Simulation summary

Calculations on AgCuZnSiTeS3 (P1) with r2SCAN yield a magnetic moment per formula unit of 0.00 μB. Calculations on DyCr6Ge6 (Amm2) with r2SCAN (remark: 4f moments left out) yield a magnetic moment per formula unit of 0.00 μB. With r²SCAN+rVV10, we obtain for Sr2GaN2I (R-3m) a magnetic moment per formula unit of 0.00 μB. With r²SCAN+rVV10, we obtain for Hg3CdSe4 (I-42m) a magnetic moment per formula unit of 0.00 μB. Calculations on HfVO4 (F222) with TPSS (remark: doubtful: the cells may be in different spin or electronic states, so their differences needn't come from the stated change; another spin order may be lower) yield a magnetic moment per formula unit of 1.00 μB. Calculations on ZnPt3O6 (Cmmm) with r2SCAN yield a magnetic moment per formula unit of 0.00 μB. With r2SCAN, we obtain for AuMn2Zn (I-4m2) (remark: not the ground state) a magnetic moment per formula unit of 8.11 μB. Calculations on BaPt2Cu3 (P6/mmm) with r2SCAN yield a magnetic moment per formula unit of 0.00 μB. Calculations on Cd15TaO8Te8 (P1) with r2SCAN yield a magnetic moment per formula unit of 0.00 μB. Calculations on Sr2LaPt (P4/nmm) with revTPSS yield a magnetic moment per formula unit of 0.00 μB. Calculations on Ba8Sr7CaBi8In8O48 (P1) with B3LYP yield a magnetic moment per formula unit of 0.00 μB. With r²SCAN+U, we obtain for LiMnTiO4 (C2/c) a magnetic moment per formula unit of 0.00 μB. With r2SCAN, we obtain for Ba4FeCuO6 (C2/m) (remark: another spin order may be lower) a magnetic moment per formula unit of 3.0 μB. With HSE06, we obtain for ErS2 (P4/nmm) (remark: other calculations of this phase find no net moment) a magnetic moment per formula unit of 2.99 μB. Calculations on TaWB2 (Amm2) with LDA yield a magnetic moment per formula unit of 0.00 μB. With r²SCAN+U, we obtain for Na2FeF6 (P-31m) (remark: the magnetic order is undecided) a magnetic moment per formula unit of 0.00 μB.